Within r²SCAN, harmonic, at constant volume, LiPd6Te [I4/mmm] is found to have a r2SCAN harmonic phonon heat capacity at 298 K of 188.8 J/(mol K). CoTe4Ti2 [C2/m] was studied in PBEsol+DMFT, where its electronic specific-heat coefficient γ equals 21.756 mJ/(mol K²). InNi6Zn [P4/mmm] was studied in r2SCAN, where its energy above the hull (EAH) equals 52 meV atom⁻¹, its atomization energy per atom equals 4.04 eV atom⁻¹, its density of states at the Fermi level equals 0.69 per eV per atom, its bare linear specific-heat coefficient γb equals 13.04 mJ/(mol K²) and its ρ_calc equals 9.33 g/cc. Within r2SCAN, AgZn2GaS4 [I-42m] is found to have a vibrational contribution to the entropy at 50 K of 33.6 J/(mol K), a vibrational contribution to the entropy at 100 K of 88.8 J/(mol K), a vibrational contribution to the entropy at 200 K of 183.2 J/(mol K), a vibrational contribution to the entropy at 298 K of 252.0 J/(mol K), a vibrational contribution to the entropy at 600 K of 384.0 J/(mol K) and a vibrational contribution to the entropy at 1000 K of 484.8 J/(mol K). Within PBEsol+DMFT, Fe2LuSi2 [I4/mmm] is found to have an electronic specific-heat coefficient γ of 15.385 mJ/(mol K²). Within r2SCAN, Ti6MnSb2 [P-62m] is found to have an energy above the hull (EAH) of 34 meV atom⁻¹, an atomization energy per atom of 4.42 eV atom⁻¹, a density of states at the Fermi level of 0.70 per eV per atom, a bare linear specific-heat coefficient γb of 14.85 mJ/(mol K²), a ρ_calc of 6.11 g/cc and an E_form (SOC) of -0.376 eV atom⁻¹. Ti4TaC5 [I4/m] was studied in r²SCAN, harmonic, at constant volume, where its r2SCAN harmonic phonon heat capacity at 298 K equals 172 J/(mol K). Hf3Ta3VZr2 [R3] was studied in PBEsol+DMFT, where its electronic specific-heat coefficient γ equals 28.764 mJ/(mol K²). Within PBEsol+DMFT, N6Ta4TiV [P-6] is found to have an electronic specific-heat coefficient γ of 5.88 mJ/(mol K²). Within r2SCAN, CaTa4O11 [P6322] is found to have a vibrational contribution to the entropy at 50 K of 21 J/(mol K), a vibrational contribution to the entropy at 100 K of 78 J/(mol K), a vibrational contribution to the entropy at 200 K of 203 J/(mol K), a vibrational contribution to the entropy at 298 K of 310 J/(mol K), a vibrational contribution to the entropy at 600 K of 546 J/(mol K) and a vibrational contribution to the entropy at 1000 K of 739 J/(mol K). Within r2SCAN, Au3EuIn3 [Pmmn] is found to have an energy above the hull (EAH) of 0.0 meV atom⁻¹, an atomization energy per atom of 3.37 eV atom⁻¹, a density of states at the Fermi level of 0.41 per eV per atom, a bare linear specific-heat coefficient γb of 6.79 mJ/(mol K²), a ρ_calc of 11.17 g/cc and an E_form (SOC) of -0.571 eV atom⁻¹. Within PBEsol+DMFT, C3Nb2Ti2 [R-3m] is found to have an electronic specific-heat coefficient γ of 7.917 mJ/(mol K²). La3InSb [Fmmm] was studied in r²SCAN+rVV10, where its energy above the hull (EAH) equals 91 meV atom⁻¹, its atomization energy per atom equals 4.46 eV atom⁻¹, its density of states at the Fermi level equals 0.54 per eV per atom, its bare linear specific-heat coefficient γb equals 6.40 mJ/(mol K²), its ρ_calc equals 6.79 g/cc and its E_form (SOC) equals -0.832 eV atom⁻¹. Within r2SCAN, V7Zn [R-3m] is found to have an energy above the hull (EAH) of 24 meV atom⁻¹, an atomization energy per atom of 4.27 eV atom⁻¹, a density of states at the Fermi level of 0.95 per eV per atom, a bare linear specific-heat coefficient γb of 18.00 mJ/(mol K²) and a ρ_calc of 6.55 g/cc. Within r2SCAN, Cu4Pd7Ti [P-3m1] is found to have an energy above the hull (EAH) of 73 meV atom⁻¹, an atomization energy per atom of 4.31 eV atom⁻¹, a density of states at the Fermi level of 0.47 per eV per atom, a bare linear specific-heat coefficient γb of 13.3 mJ/(mol K²) and a ρ_calc of 10.42 g/cc. Co3SnTi2 [P-3m1] was studied in r2SCAN, where its energy above the hull (EAH) equals 0.0 meV atom⁻¹, its atomization energy per atom equals 4.86 eV atom⁻¹, its density of states at the Fermi level equals 0.26 per eV per atom, its bare linear specific-heat coefficient γb equals 3.66 mJ/(mol K²), its ρ_calc equals 7.88 g/cc and its E_form (SOC) equals -0.390 eV atom⁻¹.